YZr4N6 in Cmcm / r²SCAN, at 300 K with vibrations / volume at 300 K with vibrations by r2SCAN: 12.88 Å³ per atom
La2NiSn3 in Cm, #8 / r²SCAN / states at Fermi level with spin-orbit coupling: 0.43 per eV per atom
ZnTiN2 in I-42d, #122, p-type conduction / HSE06 + spin-orbit coupling / Seebeck coefficient at 300 K (doping 1e+18 per cm³): 614 μV/K / Seebeck coefficient at 300 K (doping 1e+19 per cm³): 417 μV/K / Seebeck coefficient at 300 K (doping 1e+20 per cm³): 226 μV/K / Seebeck coefficient at 300 K (doping 1e+21 per cm³): 87 μV/K
Ba3Sc2O5Cl2 in I4/mmm, #139 / HSE / volume: 18.2 Å³/atom
Sn2HgO2Cl2 in C2/m, #12 / r²SCAN+rVV10 / volume: 21.2 Å³/atom
Cu3Au-type Pt3Sn, lithium at the tin position, site fraction 1/8 / PET-OMat-S (machine-learned potential) / substitution energy: -0.29 eV
Ag2CdSnTe2Se2 in C2, (100) surface / r²SCAN+rVV10 / surface energy: 0.30 J/m2
Ti2SiAsTe2 in P-4m2, #115, nanosheet, 2 monolayers / rVV10 (remark: doubtful) / cleavage energy: 0.47 J/m2
In3Al2Sb3As2 in R3m, #160 / r²SCAN / volume: 30.1 Å³/atom
Cr2Rh5 in C2/c, #15 / r²SCAN / shear modulus: 110 GPa / Young's modulus: 284 GPa
SrCo2Sb2 in I4/mmm, #139, (101) facet, 12.0 Å thick / HSE / calculated band gap: 0.00 eV
PbAg2Se2 in P-3m1, #164 / LDA / volume: 23.0 Å³/atom
FeSb2O6 in P42/mnm, #136 / r²SCAN / energy of formation: -1.63 eV/atom
hexagonal Mn5Ge3 (0001)/trigonal SnS2 (0001) stack / r²SCAN+rVV10 (remark: this method failed a lab check: work of separation) / work of separation: 1.65 J/m²
InAlPSb in Pmm2, #25, in the unit cell of InGaPSb / HSE / lowest optical phonon at the zone centre (negative if imaginary): 37.79 cm⁻¹
BiNb3Te3 in P63/m / HSE / calculated band gap: 0.00 eV
ScZnGa5 in P4/mmm, #123 / r²SCAN / nearest neighbours (Zn–Ga): 2.57 Å / nearest neighbours (Ga–Ga): 2.82 Å / nearest neighbours (Sc–Ga): 2.89 Å
Y4Sc in I4/m, #87 / r²SCAN+SOC / density of states within about 0.2 eV of the Fermi level: 1.713 states/eV per atom
Hf6AuAl2 in P-62m, #189 / r²SCAN / shear modulus: 70.4 GPa / Young's modulus: 179 GPa / Poisson ratio: 0.27 / density: 12 g/cm³ / hydrostatic bulk modulus: 128 GPa / universal anisotropy index: 0.12
Y2Pd2Bi in P4/mbm / r²SCAN / field gradient Vzz (Bi): 6.48 ×10²¹ V/m² / field gradient's asymmetry (Bi): 0.00 / quadrupole coupling size (Bi): 66.2 MHz / highest NQR line (Bi): 11.0 MHz
Y4Pd12P in Im-3m / r²SCAN / volume: 17.2 Å³/atom
ScBr2I in C2/m, #12, nanosheet, 1 ML / r²SCAN+D3(BJ) / surface electron affinity: 4.10 eV
Y2ScTiO6 in R-3, #148 / LDA / net moment: 0.10 μB/atom
Ti2Co2Pd in P4/mbm, #127 / r²SCAN / shear modulus: 71.9 GPa / Young's modulus: 188 GPa / Poisson ratio: 0.31 / density: 7.84 g/cm³ / hydrostatic bulk modulus: 166 GPa / universal anisotropy index: 0.10
RbAlSbH in R3m, #160, (11-20) facet, 17.5 Å thick / HSE / distance between the film's outermost nuclei: 15.93 Å / shortest distance between two atoms: 1.643 Å
Sc7Cl10 in C2/m / r²SCAN / bulk modulus: 19 GPa
Sc5TiAs6 in C2/m / r²SCAN / field gradient Vzz (Ti): 0.19 ×10²¹ V/m² / field gradient's asymmetry (Ti): 0.18 / quadrupole coupling size (Ti): 1.15 MHz / highest NQR line (Ti): 0.246 MHz
Rb2BrF7 in C2/c, #15 / r²SCAN / distance to the next valence band: 0.00 eV
Pb2CdO2F2 in C2/m, #12 / r²SCAN+rVV10 / hole density of states mass: 5.8 m_e / effective density of valence states at 300 K: 3.5e+20 per cm³ / distance to the next valence band: 0.74 eV
Ni (001) coating on YF3 (001) / r²SCAN+rVV10 (remark: this method failed a lab check: a work of adhesion's change between two substrates) / work of separation: 0.90 J/m² / work of adhesion (at most twice the metal's surface energy): 0.90 J/m² / contact angle: 134 degrees
Cr3GeC in Cmcm, #63 / r²SCAN / states at the Fermi level per eV per atom of its element (Cr 3d): 0.63 / states at the Fermi level per eV per atom of its element (Ge 4s): 0.021 / states at the Fermi level per eV per atom of its element (Ge 4p): 0.12 / states at the Fermi level per eV per atom of its element (C 2p): 0.13
LaMgGa in Pnma, #62 / r²SCAN / unscreened plasma energy of free electrons: 1.65 eV / least unscreened plasma energy over polarisations: 1.43 eV / lowest plasmon: 12.12 eV / plasmonic quality −ε1/ε2 at 633 nm: 0.01 / sunlight absorbed by an opaque piece: 41 % / daylight through a 10 nm film: 21 %